First-principles data

PBEsol+U gives Sc4HfTiO10 (Amm2) (remark: doubtful: it includes the strain energy of another functional's geometry) an energy of mixing from Sc2TiO5 and Sc2HfO5 in the Cmcm structure of 1.393 meV/atom.